- LiBa$_3$Nb$_2$O$_{11}$B$_2$F (space group Amm2, No. 38): r²SCAN mean atomic volume 14 A^3/atom
- beta-GaSe (space group P6$_3$/mmc, No. 194), Sb at the Se position: HSE06 acceptor ionization energy (0/-1) 0.30 eV, (0/-1) charge transition level below the CBM 1.59 eV
- C$_{18}$H$_{12}$N$_6$NiS$_4$ (space group P-1, No. 2): r2SCAN+rVV10 distance to the convex hull 286 meV atom⁻¹, E$_{coh}$ 5.10 eV per atom, calculated density 1.66 g/cc
- lanthanum titanium oxide La$_3$TiO$_6$ (space group Cmc2$_1$, No. 36): r2SCAN+U total magnetic moment per atom 0.1 μB per atom
- Ta-Nb-V compound Ta$_2$NbV (space group P4/mmm, No. 123): r²SCAN ε″ (interband, 3 eV) 18, ε″ (interband, 5 eV) 16
- zirconium rhodium phosphide ZrRhP (space group P2$_1$/m, No. 11): r²SCAN average volume of zirconium atoms by Bader partitioning 12.9 Å^3, average volume of rhodium atoms by Bader partitioning 16.6 Å^3, average volume of phosphorus atoms by Bader partitioning 16.5 Å^3
- Sr-Ni-Sn compound Sr$_3$Ni$_2$Sn$_3$ (space group C2/m, No. 12): r²SCAN ρ × λ (worst axis) 43.8 ×10⁻¹⁶ Ω m²
- MnCdAl4O8 (space group F-43m): PBEsol polycrystalline P-wave velocity 7.840 km s⁻¹, polycrystalline transverse sound velocity 3.938 km s⁻¹, Debye temperature Θ$_D$ from the average sound velocity 606.3 K
- SrAgC$_2$O$_6$ (space group C2/c, No. 15): r²SCAN average partial charge on silver by Bader partitioning 1.02 e, average partial charge on strontium by Bader partitioning 1.70 e, average partial charge on carbon by Bader partitioning 2.38 e, average partial charge on oxygen by Bader partitioning -1.25 e
- silver rhodium bromide Ag$_2$RhBr$_6$ (space group P-31m, No. 162): r2SCAN+rVV10 plasma frequency 1.44 eV, RMS Fermi velocity 1.59 ×10⁵ m/s, figure of merit ρ$_{0λ}$ 40.8 ×10⁻¹⁶ Ω m², minimum plasma frequency 1.40 eV, maximum plasma frequency 1.50 eV, product of bulk resistivity and mean free path (ρ$_{0λ}$) along the optimal axis 36.4 ×10⁻¹⁶ Ω m²
- lanthanum zinc silicide LaZnSi (space group I4$_1$md, No. 109): r²SCAN lowest zone-center optical phonon frequency (negative if imaginary) 95.61 cm-1
- Pd-Zn compound PdZn$_5$ (space group Pmmn, No. 59): r²SCAN first-neighbor distance r(Zn–Zn) 2.67 Å, minimum palladium–zinc bond distance d$_{min}$ 2.68 Å
- Cr-Fe-Co compound CrFe$_2$Co (space group P4/mmm, No. 123): r2SCAN+SOC spin part of the magnetisation 0.71 T
- calcium cerium uranium arsenide Ca$_3$Ce$_2$UAs$_6$ (space group C2/m, No. 12): r2SCAN+rVV10 Ca-3d N(E$_F$) per eV per Ca atom 0.013, Ce-5d N(E$_F$) per eV per Ce atom 0.015, Ce-4f N(E$_F$) per eV per Ce atom 5.22, U-6d N(E$_F$) per eV per U atom 0.012, U-5f N(E$_F$) per eV per U atom 0.055, As-4s N(E$_F$) per eV per As atom 0.00
- Bi15Po2O16Cl15 (space group P4mm): r2SCAN+rVV10 rigidity modulus 30 GPa, tensile modulus 76 GPa
- V-Ir compound V$_3$Ir$_5$ (space group Amm2, No. 38), 193Ir Mössbauer spectrum: r²SCAN average Mössbauer isomer shift (IS) referenced to iridium metal 0.94 mm/s
- sodium indium gallium iodide NaInGa$_2$I$_4$ (space group P2/m, No. 10): HSE06 calculated minimum direct energy gap 1.53 eV, calculated E$_g$^SOC 1.47 eV, calculated spin-orbit-corrected direct band-gap energy 1.47 eV
- CsCdBi (space group P4/nmm): r2SCAN+rVV10 plasma frequency 1.31 eV, RMS Fermi velocity 4.34 ×10⁵ m/s, figure of merit ρ$_{0λ}$ 145 ×10⁻¹⁶ Ω m², minimum plasma frequency 0.27 eV, maximum plasma frequency 1.60 eV, product of bulk resistivity and mean free path (ρ$_{0λ}$) along the optimal axis 99.2 ×10⁻¹⁶ Ω m²
- Tl8PaSe6 (space group R-3): r2SCAN+rVV10 formation energy per atom -0.7 eV per atom
- iron cobalt silicide Fe$_3$CoSi$_4$ (space group P3, No. 143): r²SCAN mean atomic volume 11 A^3/atom
- LiFe(HPO3)2 (space group I-42d): r2SCAN+U EFG V$_{zz}$ (H) 1.74 ×10²¹ V/m², asymmetry parameter of the electric field gradient at H 0.01, magnitude of the H quadrupole coupling constant 0.120 MHz, position of the highest-frequency peak in the hydrogen NQR spectrum 0.091 MHz, EFG V$_{zz}$ (P) -2.48 ×10²¹ V/m², asymmetry parameter of the electric field gradient at P 0.64
- strontium mercury chloride SrHg$_2$Cl$_6$ (space group C2/m, No. 12): r2SCAN+rVV10 CBM effective mass 0.50 m₀
- radium gold indium oxide Ra$_2$AuInO$_4$ (space group P4/mmm, No. 123): r²SCAN electronic band gap at the r2SCAN level without SOC 1.83 eV
- bismuth magnesium hafnium oxide Bi$_2$MgHfO$_6$ (space group R3, No. 146), holes: r2SCAN+SOC peak relaxation-time-normalized power factor at 300 K 34 ×10¹⁰ W/(m K² s), peak relaxation-time-normalized power factor at 600 K 39 ×10¹⁰ W/(m K² s), peak relaxation-time-normalized power factor at 900 K 37 ×10¹⁰ W/(m K² s)